Simulation summary

Dy₄B₆O₁₅ (space group C2/c) by r2SCAN -> phonon entropy at 50 K 22 J/(mol K), phonon entropy at 100 K 82 J/(mol K), phonon entropy at 200 K 215 J/(mol K), phonon entropy at 298 K 340 J/(mol K), phonon entropy at 600 K 655 J/(mol K), phonon entropy at 1000 K 940 J/(mol K)
BaLaMg₄ (space group F-43m) by r2SCAN -> energy above the convex hull 38 meV per atom, atomisation energy per atom 2.22 eV/atom, density of states at the Fermi level 0.81 per eV per atom, bare electronic specific heat coefficient γ 11.46 mJ/(mol K²), volumetric mass density 3.34 g cm⁻³
BaCaCoN₂ (space group C2/m) by PBEsol+DMFT -> electronic specific-heat coefficient γ 58.25 mJ/(mol K²)
RbPO₃ (space group C2/c) by r²SCAN, harmonic -> upper edge divided by lower edge of the lowest-frequency gap in the r2SCAN phonon spectrum (set to 1 without a gap) 1.14, r2SCAN ZPE 82.1 meV per atom, r²SCAN-calculated S_vib at 298 K 110.5 J/(mol K)